{"formula": "Ga₂Ni₂Y", "sg": "I4/mmm", "xc": "DFT (r2SCAN)", "energy above hull [meV/atom]": 39, "cohesive energy [eV/atom]": 4.41, "states at Fermi level [per eV per atom]": 0.54, "unenhanced Sommerfeld coefficient [mJ/(mol K²)]": 6.40, "density [g/cm³]": 7.12}
{"formula": "Fe₅Pd₅Pt₂", "sg": "C2/m", "xc": "DFT (r2SCAN)", "energy above hull [meV/atom]": 64, "cohesive energy [eV/atom]": 4.75, "states at Fermi level [per eV per atom]": 0.60, "unenhanced Sommerfeld coefficient [mJ/(mol K²)]": 16.9, "density [g/cm³]": 11.76, "formation energy with spin-orbit coupling [eV/atom]": -0.147}
{"formula": "YTiFe4", "sg": "F-43m", "xc": "DFT (r2SCAN)", "energy above hull [meV/atom]": 37, "cohesive energy [eV/atom]": 4.66, "states at Fermi level [per eV per atom]": 0.36, "unenhanced Sommerfeld coefficient [mJ/(mol K²)]": 5.16, "density [g/cm³]": 6.61}
{"formula": "Ba₃O₉Pd₂Y", "sg": "P6₃/mmc", "xc": "DFT (r2SCAN)", "energy above hull [meV/atom]": 1, "cohesive energy [eV/atom]": 5.09, "states at Fermi level [per eV per atom]": 0.47, "unenhanced Sommerfeld coefficient [mJ/(mol K²)]": 16.7, "density [g/cm³]": 6.46}
{"formula": "U3Np2PuN6", "sg": "C2/m", "xc": "DFT (r2SCAN)", "energy above hull [meV/atom]": 6, "cohesive energy [eV/atom]": 6.31, "states at Fermi level [per eV per atom]": 0.56, "unenhanced Sommerfeld coefficient [mJ/(mol K²)]": 15.7, "density [g/cm³]": 14.09, "formation energy with spin-orbit coupling [eV/atom]": -1.584}
{"formula": "Al₄Hf₃Pt₂", "sg": "C2/m", "xc": "DFT (r2SCAN)", "energy above hull [meV/atom]": 94, "cohesive energy [eV/atom]": 5.81, "states at Fermi level [per eV per atom]": 0.48, "unenhanced Sommerfeld coefficient [mJ/(mol K²)]": 10.17, "density [g/cm³]": 11.05, "formation energy with spin-orbit coupling [eV/atom]": -0.832}
{"formula": "AuPt₃Sn₆", "sg": "R3̄m", "xc": "DFT (r2SCAN)", "energy above hull [meV/atom]": 2, "cohesive energy [eV/atom]": 4.42, "states at Fermi level [per eV per atom]": 0.30, "unenhanced Sommerfeld coefficient [mJ/(mol K²)]": 7.0, "density [g/cm³]": 11.14, "formation energy with spin-orbit coupling [eV/atom]": -0.400}
{"formula": "SmCoSb2", "sg": "P4/nmm", "xc": "DFT (r2SCAN)", "energy above hull [meV/atom]": 88, "states at Fermi level [per eV per atom]": 0.39, "unenhanced Sommerfeld coefficient [mJ/(mol K²)]": 3.64, "density [g/cm³]": 8.16, "net moment without 4f moments [μB per formula unit]": 0.00, "formation energy with spin-orbit coupling [eV/atom]": -0.675}
{"formula": "Rh₄Sc₃", "sg": "R3̄", "xc": "DFT (r2SCAN)", "energy above hull [meV/atom]": 24, "cohesive energy [eV/atom]": 5.76, "states at Fermi level [per eV per atom]": 0.56, "unenhanced Sommerfeld coefficient [mJ/(mol K²)]": 9.24, "density [g/cm³]": 8.09}
{"formula": "Ca3ScAu4", "sg": "P4/mmm", "xc": "DFT (r2SCAN)", "energy above hull [meV/atom]": 34, "cohesive energy [eV/atom]": 3.82, "states at Fermi level [per eV per atom]": 0.68, "unenhanced Sommerfeld coefficient [mJ/(mol K²)]": 12.72, "density [g/cm³]": 8.86, "formation energy with spin-orbit coupling [eV/atom]": -0.839}
{"formula": "Co₄Sc₅Zn", "sg": "P4/mmm", "xc": "DFT (r2SCAN)", "energy above hull [meV/atom]": 4, "cohesive energy [eV/atom]": 4.38, "states at Fermi level [per eV per atom]": 0.42, "unenhanced Sommerfeld coefficient [mJ/(mol K²)]": 10.0, "density [g/cm³]": 5.40}
{"formula": "CsMgCo2Br8", "sg": "P-1", "xc": "r²SCAN+U+rVV10", "energy above hull [meV/atom]": 97, "states at Fermi level [per eV per atom]": 0.73, "unenhanced Sommerfeld coefficient [mJ/(mol K²)]": 20.6, "density [g/cm³]": 4.27}
{"formula": "Mg₂Pd₃Y₃", "sg": "P6₃/mcm", "xc": "DFT (r2SCAN)", "energy above hull [meV/atom]": 19, "cohesive energy [eV/atom]": 4.24, "states at Fermi level [per eV per atom]": 0.72, "unenhanced Sommerfeld coefficient [mJ/(mol K²)]": 13.60, "density [g/cm³]": 6.04}
{"formula": "Al₂GaSrZn", "sg": "Imm2", "xc": "DFT (r2SCAN)", "energy above hull [meV/atom]": 48, "cohesive energy [eV/atom]": 3.02, "states at Fermi level [per eV per atom]": 0.24, "unenhanced Sommerfeld coefficient [mJ/(mol K²)]": 2.75, "density [g/cm³]": 4.40}
{"formula": "HfInMg", "sg": "P6₃/mmc", "xc": "DFT (r2SCAN)", "energy above hull [meV/atom]": 20, "cohesive energy [eV/atom]": 3.65, "states at Fermi level [per eV per atom]": 0.30, "unenhanced Sommerfeld coefficient [mJ/(mol K²)]": 2.16, "density [g/cm³]": 8.35, "formation energy with spin-orbit coupling [eV/atom]": -0.166}
{"formula": "Ge₃Ir₄ScSr₂", "sg": "P4̄m2", "xc": "DFT (r2SCAN)", "energy above hull [meV/atom]": 43, "cohesive energy [eV/atom]": 5.53, "states at Fermi level [per eV per atom]": 0.42, "unenhanced Sommerfeld coefficient [mJ/(mol K²)]": 10.0, "density [g/cm³]": 10.37, "formation energy with spin-orbit coupling [eV/atom]": -0.727}
{"formula": "Pt₃TaZn₂", "sg": "P4/mmm", "xc": "DFT (r2SCAN)", "energy above hull [meV/atom]": 11, "cohesive energy [eV/atom]": 5.32, "states at Fermi level [per eV per atom]": 0.34, "unenhanced Sommerfeld coefficient [mJ/(mol K²)]": 4.74, "density [g/cm³]": 16.73, "formation energy with spin-orbit coupling [eV/atom]": -0.640}
{"formula": "Ta2NbRh", "sg": "Fm-3m", "xc": "DFT (r2SCAN)", "energy above hull [meV/atom]": 56, "cohesive energy [eV/atom]": 7.24, "states at Fermi level [per eV per atom]": 0.49, "unenhanced Sommerfeld coefficient [mJ/(mol K²)]": 4.60, "density [g/cm³]": 13.92, "formation energy with spin-orbit coupling [eV/atom]": -0.300}
{"formula": "Hf2Ni3Ga5", "sg": "Cmc21", "xc": "DFT (r2SCAN)", "energy above hull [meV/atom]": 27, "cohesive energy [eV/atom]": 4.61, "states at Fermi level [per eV per atom]": 0.35, "unenhanced Sommerfeld coefficient [mJ/(mol K²)]": 8.2, "density [g/cm³]": 9.95, "formation energy with spin-orbit coupling [eV/atom]": -0.525}
{"formula": "CdF₆HgLi", "sg": "P312", "xc": "DFT (r2SCAN)", "energy above hull [meV/atom]": 77, "cohesive energy [eV/atom]": 2.96, "states at Fermi level [per eV per atom]": 0.20, "unenhanced Sommerfeld coefficient [mJ/(mol K²)]": 4.23, "density [g/cm³]": 5.98, "formation energy with spin-orbit coupling [eV/atom]": -2.033}
{"formula": "Si₂ZnZr₂", "sg": "C2/m", "xc": "DFT (r2SCAN)", "energy above hull [meV/atom]": 47, "cohesive energy [eV/atom]": 5.18, "states at Fermi level [per eV per atom]": 0.25, "unenhanced Sommerfeld coefficient [mJ/(mol K²)]": 2.90, "density [g/cm³]": 5.98}
{"formula": "Ba3Ge2Si2", "sg": "C2/m", "xc": "DFT (r2SCAN)", "energy above hull [meV/atom]": 58, "cohesive energy [eV/atom]": 3.86, "states at Fermi level [per eV per atom]": 0.32, "unenhanced Sommerfeld coefficient [mJ/(mol K²)]": 5.25, "density [g/cm³]": 4.74}
{"formula": "Br₅Li₂Pd", "sg": "Cmcm", "xc": "r²SCAN+rVV10", "energy above hull [meV/atom]": 34, "cohesive energy [eV/atom]": 2.90, "states at Fermi level [per eV per atom]": 0.08, "unenhanced Sommerfeld coefficient [mJ/(mol K²)]": 1.52, "density [g/cm³]": 4.21}
{"formula": "Pt₇Ti₃", "sg": "C2/m", "xc": "DFT (r2SCAN)", "energy above hull [meV/atom]": 16, "cohesive energy [eV/atom]": 6.33, "states at Fermi level [per eV per atom]": 0.42, "unenhanced Sommerfeld coefficient [mJ/(mol K²)]": 9.8, "density [g/cm³]": 16.53, "formation energy with spin-orbit coupling [eV/atom]": -0.926}